First-principles data

When Mg3Si8O19 [C2/c] is calculated with r²SCAN, the cell volume V is 1442 Å³ and the number of formula units Z is 4. When ZnCrF₆ [R-3] is calculated with MACE-MPA-0 (machine-learned potential), the cell volume V (hexagonal axes) is 328.2 Å³ and the number of formula units Z is 3.